We ran r²SCAN on Sr2PbGe2 in Cmmm and found that its number of 6s electrons per lead atom in filled states is 1.8, its band center ε_6s − E_F of occupied Pb states is -8.35 eV, its number of 6p electrons per lead atom in filled states is 3.1, its band center ε_6p − E_F of occupied Pb states is -1.67 eV, its number of 4s electrons per germanium atom in filled states is 1.5 and its band center ε_4s − E_F of occupied Ge states is -8.48 eV.

We ran r²SCAN on orthorhombic Sc3CSb in Cmmm and found that its number of 3d electrons per scandium atom in filled states is 1.9, its band center ε_3d − E_F of occupied Sc states is -2.42 eV, its number of 2p electrons per carbon atom in filled states is 3.5, its band center ε_2p − E_F of occupied C states is -2.92 eV, its number of 5s electrons per antimony atom in filled states is 1.6 and its band center ε_5s − E_F of occupied Sb states is -10.21 eV.

We ran r²SCAN on rhombohedral Ba3Pt8Cu in R3m and found that its number of 5p electrons per barium atom in filled states is 6.0, its band center ε_5p − E_F of occupied Ba states is -13.02 eV, its number of 5d electrons per platinum atom in filled states is 9.1, its band center ε_5d − E_F of occupied Pt states is -2.89 eV, its number of 3d electrons per copper atom in filled states is 9.9 and its band center ε_3d − E_F of occupied Cu states is -1.95 eV.

We ran r2SCAN+U on orthorhombic Ac3NpO7 in Cmcm and found that its number of 6d electrons per actinium atom in filled states is 1.0, its Ac 6d-band center vs. VBM (occupied states) is -3.03 eV, its number of 5f electrons per actinium atom in filled states is 0.4, its Ac 5f-band center vs. VBM (occupied states) is -2.34 eV, its number of 6d electrons per neptunium atom in filled states is 1.5 and its Np 6d-band center vs. VBM (occupied states) is -3.92 eV.

When cubic ordered Sr0.5Ca0.5Pt2 in F-43m is calculated with r²SCAN, the number of 5d electrons per platinum atom in filled states is 9.2 and the band center ε_5d − E_F of occupied Pt states is -3.32 eV.

We ran r²SCAN on Y2Ti2O5Se2 in I4/mmm and found that its number of 4p electrons per selenium atom in filled states is 4.7 and its Se 4p-band center vs. VBM (occupied states) is -1.74 eV.

When triclinic C14H15BrO4S in P-1 is calculated with r2SCAN+rVV10, the number of 2p electrons per carbon atom in filled states is 2.8, the C 2p-band center vs. VBM (occupied states) is -5.07 eV, the number of 1s electrons per hydrogen atom in filled states is 0.7, the H 1s-band center vs. VBM (occupied states) is -5.29 eV, the number of 2p electrons per oxygen atom in filled states is 4.5 and the O 2p-band center vs. VBM (occupied states) is -4.17 eV.

We ran r²SCAN on Ta7Nb2Pd in P-1 and found that its number of 5d electrons per tantalum atom in filled states is 4.0, its band center ε_5d − E_F of occupied Ta states is -1.87 eV, its number of 4d electrons per niobium atom in filled states is 4.3, its band center ε_4d − E_F of occupied Nb states is -1.73 eV, its number of 4d electrons per palladium atom in filled states is 9.1 and its band center ε_4d − E_F of occupied Pd states is -3.86 eV.

When HfZrGe2Sb2 in P4mm is calculated with r²SCAN, the number of 4p electrons per germanium atom in filled states is 2.7, the band center ε_4p − E_F of occupied Ge states is -3.09 eV, the number of 5s electrons per antimony atom in filled states is 1.6, the band center ε_5s − E_F of occupied Sb states is -9.30 eV, the number of 5p electrons per antimony atom in filled states is 3.4 and the band center ε_5p − E_F of occupied Sb states is -2.77 eV.

We ran r²SCAN on monoclinic Ba3MgAu3 in C2/m and found that its number of 5p electrons per barium atom in filled states is 6.0, its band center ε_5p − E_F of occupied Ba states is -14.32 eV, its number of 5d electrons per gold atom in filled states is 9.8 and its band center ε_5d − E_F of occupied Au states is -4.70 eV.

We ran r²SCAN on tetragonal Sc5CoPt2In2 in P4/mbm and found that its number of 5s electrons per indium atom in filled states is 1.2, its band center ε_5s − E_F of occupied In states is -5.71 eV, its number of 5p electrons per indium atom in filled states is 2.5 and its band center ε_5p − E_F of occupied In states is -2.57 eV.

When C15H18N2O2 in P1 is calculated with r2SCAN+rVV10, the number of 2p electrons per nitrogen atom in filled states is 3.7 and the N 2p-band center vs. VBM (occupied states) is -5.87 eV.

When tetragonal HfMnSi in P4/nmm is calculated with r²SCAN, the number of 5d electrons per hafnium atom in filled states is 3.2, the band center ε_5d − E_F of occupied Hf states is -2.32 eV, the number of 3d electrons per manganese atom in filled states is 5.9, the band center ε_3d − E_F of occupied Mn states is -2.13 eV, the number of 3p electrons per silicon atom in filled states is 3.2 and the band center ε_3p − E_F of occupied Si states is -3.38 eV.

We ran r2SCAN+rVV10 on orthorhombic C10H10AgClN4O4S in P21212 and found that its number of 4d electrons per silver atom in filled states is 9.9, its Ag 4d-band center vs. VBM (occupied states) is -1.46 eV, its number of 2p electrons per carbon atom in filled states is 2.6, its C 2p-band center vs. VBM (occupied states) is -5.54 eV, its number of 2p electrons per oxygen atom in filled states is 4.7 and its O 2p-band center vs. VBM (occupied states) is -3.46 eV.

We ran r²SCAN on monoclinic Na3NdEr2S6 in C2/m and found that its number of 5d electrons per neodymium atom in filled states is 1.8, its number of 5d electrons per erbium atom in filled states is 1.8, its number of 3p electrons per sulfur atom in filled states is 4.9 and its S 3p-band center vs. VBM (occupied states) is -1.50 eV.

We ran r2SCAN+U+rVV10 on monoclinic CuCd3Cl8 in C2/m and found that its number of 3d electrons per copper atom in filled states is 9.3, its Cu 3d-band center vs. VBM (occupied states) is -3.52 eV, its number of 4d electrons per cadmium atom in filled states is 10, its Cd 4d-band center vs. VBM (occupied states) is -6.81 eV, its number of 3p electrons per chlorine atom in filled states is 5.6 and its Cl 3p-band center vs. VBM (occupied states) is -1.87 eV.

We ran r²SCAN on cubic LaPd4Au in F-43m and found that its number of 5d electrons per lanthanum atom in filled states is 2.1, its band center ε_5d − E_F of occupied La states is -2.46 eV, its number of 4f electrons per lanthanum atom in filled states is 0.2, its band center ε_4f − E_F of occupied La states is -2.15 eV, its number of 4d electrons per palladium atom in filled states is 9.3 and its band center ε_4d − E_F of occupied Pd states is -2.46 eV.

When tetragonal Sr2Rh3PtBi4 in P-4m2 is calculated with r2SCAN+rVV10, the number of 6p electrons per bismuth atom in filled states is 3.5 and the band center ε_6p − E_F of occupied Bi states is -3.46 eV.

When trigonal InAlVF6 in P312 is calculated with r2SCAN+U, the number of 5s electrons per indium atom in filled states is 1.9, the In 5s-band center vs. VBM (occupied states) is -2.76 eV, the number of 5p electrons per indium atom in filled states is 0.3, the In 5p-band center vs. VBM (occupied states) is -6.55 eV, the number of 3p electrons per aluminum atom in filled states is 0.5 and the Al 3p-band center vs. VBM (occupied states) is -7.53 eV.

When hexagonal WCo in P63/mmc is calculated with r²SCAN, the number of 5d electrons per tungsten atom in filled states is 5.0, the band center ε_5d − E_F of occupied W states is -3.12 eV, the number of 3d electrons per cobalt atom in filled states is 7.8 and the band center ε_3d − E_F of occupied Co states is -2.45 eV.

When orthorhombic VPd5Cu2 in Pbam is calculated with r²SCAN, the number of 3d electrons per vanadium atom in filled states is 3.7, the band center ε_3d − E_F of occupied V states is -2.14 eV, the number of 4d electrons per palladium atom in filled states is 9.4, the band center ε_4d − E_F of occupied Pd states is -3.01 eV, the number of 3d electrons per copper atom in filled states is 9.7 and the band center ε_3d − E_F of occupied Cu states is -2.47 eV.

When BaSrGaSi in Amm2 is calculated with r²SCAN, the number of 5p electrons per barium atom in filled states is 6.0, the band center ε_5p − E_F of occupied Ba states is -13.75 eV, the number of 4s electrons per gallium atom in filled states is 1.4, the band center ε_4s − E_F of occupied Ga states is -5.85 eV, the number of 4p electrons per gallium atom in filled states is 2.8 and the band center ε_4p − E_F of occupied Ga states is -1.64 eV.

When trigonal CsScGe2Br8 in P-3 is calculated with r2SCAN+rVV10, the number of 5p electrons per cesium atom in filled states is 6.0, the Cs 5p-band center vs. VBM (occupied states) is -7.02 eV, the number of 3d electrons per scandium atom in filled states is 1.6, the number of 4s electrons per germanium atom in filled states is 1.9, the Ge 4s-band center vs. VBM (occupied states) is -5.99 eV and the number of 4p electrons per germanium atom in filled states is 1.6.

We ran r²SCAN on triclinic Mg2In3Bi in P-1 and found that its number of 6p electrons per bismuth atom in filled states is 4.3 and its band center ε_6p − E_F of occupied Bi states is -2.64 eV.

We ran r²SCAN on tetragonal Ca2YGaO in P4/mmm and found that its number of 4d electrons per yttrium atom in filled states is 1.9, its band center ε_4d − E_F of occupied Y states is -2.34 eV, its number of 4s electrons per gallium atom in filled states is 1.4, its band center ε_4s − E_F of occupied Ga states is -5.91 eV, its number of 4p electrons per gallium atom in filled states is 3.3 and its band center ε_4p − E_F of occupied Ga states is -1.34 eV.

We ran r2SCAN+U on Cs3SrPu2Cl9 in P-3m1 and found that its number of 5p electrons per cesium atom in filled states is 6.0, its Cs 5p-band center vs. VBM (occupied states) is -11.29 eV, its number of 6d electrons per plutonium atom in filled states is 1.0, its Pu 6d-band center vs. VBM (occupied states) is -6.29 eV, its number of 5f electrons per plutonium atom in filled states is 6.0 and its Pu 5f-band center vs. VBM (occupied states) is -0.45 eV.

When cubic Na4Al3Ge3O12Br in P-43n is calculated with r²SCAN, the number of 3p electrons per aluminum atom in filled states is 0.7, the Al 3p-band center vs. VBM (occupied states) is -2.79 eV, the number of 4s electrons per germanium atom in filled states is 0.5, the Ge 4s-band center vs. VBM (occupied states) is -6.80 eV, the number of 4p electrons per germanium atom in filled states is 1.0 and the Ge 4p-band center vs. VBM (occupied states) is -3.62 eV.

We ran r2SCAN+U on tetragonal MnPtHfO6 in P42nm and found that its number of 3d electrons per manganese atom in filled states is 4.8, its Mn 3d-band center vs. VBM (occupied states) is -4.66 eV, its number of 5d electrons per platinum atom in filled states is 7.6, its Pt 5d-band center vs. VBM (occupied states) is -3.95 eV, its number of 5d electrons per hafnium atom in filled states is 1.7 and its Hf 5d-band center vs. VBM (occupied states) is -4.34 eV.

When tetragonal Ba2Ir3PtSn4 in P-4m2 is calculated with r²SCAN, the number of 5p electrons per barium atom in filled states is 6.0, the band center ε_5p − E_F of occupied Ba states is -13.28 eV, the number of 5d electrons per iridium atom in filled states is 8.3, the band center ε_5d − E_F of occupied Ir states is -2.29 eV, the number of 5d electrons per platinum atom in filled states is 9.2 and the band center ε_5d − E_F of occupied Pt states is -3.35 eV.

When orthorhombic Cd2PaNpO8 in Cmmm is calculated with r²SCAN, the number of 6d electrons per neptunium atom in filled states is 1.7, the Np 6d-band center vs. VBM (occupied states) is -3.61 eV, the number of 5f electrons per neptunium atom in filled states is 3.5, the Np 5f-band center vs. VBM (occupied states) is -2.27 eV, the number of 2p electrons per oxygen atom in filled states is 4.6 and the O 2p-band center vs. VBM (occupied states) is -2.32 eV.

When monoclinic Hf4CoCuAs2 in Pm is calculated with r²SCAN, the number of 5d electrons per hafnium atom in filled states is 3.2, the band center ε_5d − E_F of occupied Hf states is -2.38 eV, the number of 3d electrons per cobalt atom in filled states is 7.8, the band center ε_3d − E_F of occupied Co states is -2.10 eV, the number of 3d electrons per copper atom in filled states is 9.6 and the band center ε_3d − E_F of occupied Cu states is -3.90 eV.

When trigonal Y3As2Te in P-3m1 is calculated with r2SCAN+rVV10, the number of 4d electrons per yttrium atom in filled states is 2.0, the number of 4s electrons per arsenic atom in filled states is 1.5, the band center ε_4s − E_F of occupied As states is -11.26 eV, the number of 4p electrons per arsenic atom in filled states is 4.0, the band center ε_4p − E_F of occupied As states is -3.19 eV and the number of 5s electrons per tellurium atom in filled states is 1.6.